Calculated properties

We ran BLYP on the yttrium molybdenum oxide Y2Mo4O15 (space group P2_1/c, #14) and found that its unit cell volume (42 atoms) is 737.9 Å³.

When the potassium indium iodide K2InI3 (space group Immm, #71) is calculated with r2SCAN+rVV10, the volume of the unit cell (Z = 2) is 509.3 Å³ and the volume per atom is 42.44 Å³.

We ran r2SCAN+rVV10 on Ni2Bi intermetallic (space group C2/m, #12) and found that its volume of the unit cell is 1639 Å³ and its number of formula units Z is 32.

We ran DFT-r2SCAN on osarsite (OsAsS) and found that its cell volume is 196.8 Å³ and its number of formula units Z is 4.

When Co3Mn2Pd2Ni intermetallic (space group P-4m2, #115) is calculated with DFT-PBEsol, the cell volume is 96.50 Å³ and the number of formula units Z is 1.

When BaSm2Ti4O12 (space group Pm) is calculated with revPBE+D3, the cell volume V is 2090 Å³ and the number of formula units Z is 9.

We ran r2SCAN+rVV10 on B1 magnesium sulfide and found that its volume of the conventional unit cell is 139.8 Å³ and its number of atoms in the cell is 8.

When the sodium copper arsenide NaCu2As2 (space group I4/mmm, #139) is calculated with r2SCAN+rVV10, the cell volume V is 170.1 Å³ and the number of atoms in the cell is 10.